Calculated properties

According to DFT (PBEsol), TlAuSe in Cmcm has a cell volume (12 atoms) of 334.9 Å³.

According to r2SCAN+U, NaCu(SO4)F in C2/c has a cell volume (32 atoms) of 370.9 Å³.

At the DFT (r2SCAN) level, MgMoO4 in F-43m shows a cell volume of 622.6 Å³ and a number of formula units Z of 4.

According to DFT (PBEsol), YTaO4 in P-4m2 has a cell volume of 67.40 Å³, a number of atoms in the cell of 6 and a volume per atom of 11.23 Å³.